Formula & Symmetry & Theory & Remark & Result \\
\hline
HfNiGa & No. 189 & r2SCAN meta-GGA & - & volume of the conventional unit cell (Z = 3) 136.4 Å³ \\
As2S3 & C2 & r2SCAN+D4 & - & unit-cell volume (20 atoms) 488.4 Å³ \\
gamma-silicon nitride & No. 227 & PET-OMAD-S (machine-learned potential) & - & cell volume 464.9 Å³; number of formula units Z 8; volume per atom 8.302 Å³ \\
NaGdTi₂O₆ & No. 31 & r2SCAN+U & - & cell volume V 222.8 Å³; number of atoms in the cell 20 \\
EuCuScS3 & P21/m & r2SCAN meta-GGA & - & unit cell volume (Z = 2) 242.2 Å³ \\
Na₂Al₂S₃Se & No. 5 & MACE-MPA-0+D3(BJ) (machine-learned potential) & - & cell volume V 360.6 Å³; number of formula units Z 2; volume per atom 22.54 Å³ \\
BaMgS2O7 & Ama2 & DFT (PBE) & - & unit-cell volume 588.3 Å³; number of atoms in the cell 44 \\
CsGeI₂Br & No. 47 & r2SCAN meta-GGA & - & unit cell volume 197.0 Å³; number of formula units Z 1 \\
anatase titanium dioxide & No. 141 & DFT (PBE) & - & unit cell volume 140.3 Å³; number of atoms in the cell 12; volume per atom 11.70 Å³ \\
YGe₂SbTe₅ & No. 156 & rVV10 & - & volume of the unit cell 285.2 Å³; number of formula units Z 1; volume per atom 31.69 Å³ \\
BaNi₄O₈ & No. 166 & DFT (PBEsol) & - & volume of the unit cell (hexagonal axes, 39 atoms) 514.5 Å³; volume per atom 13.19 Å³ \\
LiCu3In2 & P-6m2 & DFT (PBE) & - & unit cell volume (Z = 2) 226.1 Å³ \\
Cs2SeBr6 & Fm-3m & r2SCAN+rVV10 & - & unit-cell volume 1218 Å³; number of formula units Z 4 \\
YTaN₂ & No. 166 & DFT (PBEsol) & - & unit cell volume (hexagonal axes, 12 atoms) 143.0 Å³ \\
Hf₂AuAl & No. 38 & r2SCAN meta-GGA & - & cell volume V 154.1 Å³; number of atoms in the cell 8 \\
Zr₃HfCN₃ & No. 38 & r2SCAN+SOC & - & unit cell volume 195.0 Å³; number of formula units Z 2 \\
Nb₂Cr₃Si₃ & No. 38 & r2SCAN meta-GGA & - & unit cell volume (32 atoms) 445.1 Å³; volume per atom 13.91 Å³ \\
RbNa₂Au₃BiSb & No. 160 & HSE06 hybrid DFT & - & conventional cell volume (hexagonal axes, 24 atoms) 677.7 Å³; volume per atom 28.24 Å³ \\
NbCo₃NiAg & No. 160 & HSE06 hybrid DFT & doubtful & unit cell volume (hexagonal axes, Z = 3) 239.3 Å³ \\
InGaTeS₅ & No. 1 & SevenNet-l3i5+D3(BJ) (machine-learned potential) & - & conventional cell volume 206.3 Å³; number of atoms in the cell 8 \\
γ-germanium telluride & - & DFT-LDA & doubtful & volume of the unit cell (8 atoms) 199.6 Å³ \\
Ta₂NbCo₉ & No. 160 & DFT (PBEsol) & - & conventional cell volume (hexagonal axes) 414.7 Å³; number of atoms in the cell 36 \\
KOH (potassium hydroxide) & No. 14 & MS2 & - & volume of the unit cell 165.6 Å³; number of formula units Z 4; volume per atom 13.80 Å³ \\
W3Mo2 & C2/m & PET-OMat-S (machine-learned potential) & - & cell volume (10 atoms) 160.2 Å³ \\
Laves phase RbBi₂ & - & DFT (PBEsol) & - & conventional cell volume 866.2 Å³; number of atoms in the cell 24 \\
Ru₂NiCuAl₂ & No. 99 & DFT (PBEsol) & - & volume of the conventional unit cell (Z = 2) 149.6 Å³; volume per atom 12.47 Å³ \\
NaGe2N3 & Cmc21 & r2SCAN+rVV10 & - & unit cell volume (24 atoms) 290.4 Å³; volume per atom 12.10 Å³ \\
CuLuTe2 & R-3m & HSE06 hybrid DFT & - & unit-cell volume (hexagonal axes, 12 atoms) 314.1 Å³ \\
ScGaAlN3 & P3m1 & r2SCAN meta-GGA & - & unit cell volume (Z = 1) 58.29 Å³ \\
TaC & P63/mmc & DFT (PBEsol) & - & cell volume (4 atoms) 51.62 Å³; volume per atom 12.90 Å³ \\
GaAlB₂As₄ & No. 25 & rVV10 & - & unit cell volume 182.6 Å³; number of formula units Z 1 \\
Cs2KIrO6 & Fm-3m & r2SCAN meta-GGA & - & cell volume (40 atoms) 726.0 Å³ \\